DFT (r2SCAN) run on KTl2NpF8 in I-4m2, tetragonal finished: magnetic moment = 0.17 μB per atom
hybrid DFT (HSE06) run on C11H12Cl2N2OS2 in P-1 finished: theoretical Eg^dir = 3.96 eV, theoretical energy gap including spin-orbit interaction = 3.96 eV